DFT results

phonons alone in PBEsol, at 300 K run on CaPt2AuB (space group P4mm) finished: electron mean free path λ (300 K) = 34.1 nm